DFT results

With HSE, we obtain for orthorhombic CoSbSe [Pbca, #61] a theoretical least direct gap of 1.12 eV. Calculations on monoclinic Y4TeSe5 [C2/m, #12] with r2SCAN+rVV10 yield an isochoric specific heat at 298 K of 0.273 J/(g K). With SOGGA, we obtain for tetragonal Al4Mo [I4/m, #87] a lowest optical phonon at the zone centre (negative if imaginary) of 204.8 cm⁻¹. With SevenNet-0 (machine-learned potential), we obtain for tetragonal MoAuLiO4 [I-4, #82] a volume of 16.7 Å³ per atom. With r2SCAN with HSE06 band edges, we obtain for a Ba-on-K substitution in rhombohedral potassium hexafluoroarsenate [R-3m, #166] (in the growth regime where the defect forms most readily) a formation energy with Fermi level at valence band top (charge +1) of -4.84 eV and a formation energy with Fermi level at valence band top (charge -1) of 7.66 eV. Calculations on monoclinic In3Pt2Mg4 [C2/m, #12] with r²SCAN yield a shear modulus of 33.9 GPa, a Young's modulus of 87.7 GPa, a Poisson ratio of 0.29, a density of 7.66 g/cm³, a hydrostatic bulk modulus of 66.8 GPa and a universal anisotropy index of 1.3. With r2SCAN with HSE06 band edges, we obtain for interstitial S in AgCuS [Cmcm] (remark: further charges may be stable) a transition level above valence band (0/-2) of 0.77 eV and a transition level below conduction band (0/-2) of 0.26 eV. Calculations on p-type transport in triclinic ZrBiO4 [P-1, #2] with r2SCAN + SOC (remark: The undoped crystal's own electrons and holes change the coefficient by 10 μV/K or more up to 10¹⁸ per cm³ at 900 K, and the second set's often at heavier doping and lower temperature too. Those values hang on the gap, and on giving electrons and holes the same relaxation time. r2SCAN usually makes a gap too narrow. HSE06 gives these bands a gap of 2.26 eV) yield a highest power factor over relaxation time (300 K) of 8.3 ×10¹⁰ W/(m K² s), a highest power factor over relaxation time (600 K) of 8.0 ×10¹⁰ W/(m K² s) and a highest power factor over relaxation time (900 K) of 8.0 ×10¹⁰ W/(m K² s). Calculations on a S-on-P substitution in monoclinic Na3BP2 [P2_1/c, #14] (4e position (0.0, 0.72, 0.36), grown under conditions most conducive to this defect) with r2SCAN with HSE06 band edges yield a formation energy with Fermi level at valence band top (charge +1) of 0.36 eV, a formation energy with Fermi level at valence band top (charge 0) of 1.81 eV and a formation energy with Fermi level at valence band top (charge -1) of 4.37 eV. With r2SCAN+rVV10, we obtain for the (011) surface of AuP10 [P-1] (ending in P over 3 P, from the bulk band edges) a surface electron affinity of 4.00 eV. Calculations on Li2PO2N [Cmc21] (at 300 K) with r²SCAN yield a cubic forces at classical thermal displacements percent of harmonic of 15, a four phonon percent of heat carrying phonons scattering of 5 and a tunnelling percent of conductivity of 2. With GGA-PBEsol, we obtain for orthorhombic Y2S2Se [Immm, #71] a bulk modulus of 54 GPa.